Simulation summary

* CaF2-type CrO2: DFT-PBE unit cell volume (Z = 4) 104.7 Å³